[DFT-r2SCAN] CuAlTeO6 (P42nm), (100) surface, ending in 3 O over CuAlTe, pattern: 2 of 2 that end so: γ_surf = 1.4 J/m^2
[DFT-r2SCAN] Pd5AgP (P4/mmm): Pd-4d N(E_F) per eV per Pd atom = 0.27, Ag-4d N(E_F) per eV per Ag atom = 0.15, P-3p N(E_F) per eV per P atom = 0.41
[r2SCAN shifted to the HSE06 gap with spin–orbit coupling] orthorhombic Ba2MgBiAs (Cmc2_1, no. 36): real part of the refractive index for E ∥ a at 589 nm = 3.52, n_b(589 nm) = 3.78, index of refraction along c at a wavelength of 589 nm = 3.80
[DFT-r2SCAN] Ba5Ga2Al3Sn (P-6m2): Ba-5d N(E_F) per eV per Ba atom = 0.18, Ga-4s N(E_F) per eV per Ga atom = 0.022, Ga-4p N(E_F) per eV per Ga atom = 0.30, Al-3p N(E_F) per eV per Al atom = 0.17, Sn-5s N(E_F) per eV per Sn atom = 0.002, Sn-5p N(E_F) per eV per Sn atom = 0.29
[DFT-r2SCAN] cubic TiNiRhAl (F-43m, no. 216): C11 = 241 GPa, C12 = 171 GPa, C44 = 116 GPa
[r2SCANh] hexagonal VCo3 (P6_3/mmc, no. 194): net magnetization = 0.6 μ_B/atom
[r2SCAN+rVV10] rhombohedral Li2SrPbBr6 (R3, no. 146): Li–Br nearest-neighbor distance = 2.65 Å, Pb–Br nearest-neighbor distance = 3.03 Å, Sr–Br nearest-neighbor distance = 3.03 Å
[r2SCAN+rVV10] triclinic TlAg2ICl6 (P1, no. 1): Tl–Cl nearest-neighbor distance = 2.48 Å, I–Cl nearest-neighbor distance = 2.56 Å, Ag–Cl nearest-neighbor distance = 2.57 Å
[HSE06 with spin–orbit coupling] ZnS1−xSex (x = 0.5625)/GaP1−xSbx (x = 0.0625) heterojunction, (110) orientation, at the in-plane lattice constant of GaP0.9375Sb0.0625: band offset VBM(ZnS0.4375Se0.5625) − VBM(GaP0.9375Sb0.0625) = -0.837 eV, calculated energy gap of ZnS0.4375Se0.5625 = 2.705 eV, calculated energy gap of GaP0.9375Sb0.0625 = 1.971 eV
[r2SCAN+rVV10] monoclinic C8H20N2O9 (C2/c, no. 15): H–O nearest-neighbor distance = 0.98 Å, H–N nearest-neighbor distance = 1.03 Å, C–H nearest-neighbor distance = 1.09 Å, C–O nearest-neighbor distance = 1.21 Å
[r2SCAN+rVV10] Sr(H2PO2)2 (C2/c), at 300 K: median group velocity v_g of the heat carriers = 2.6 km/s, median τ_ph (heat carriers) = 7.2 ps
[DFT-r2SCAN] CaYO2Cl (C2/m): volume per atom = 19 Å³/atom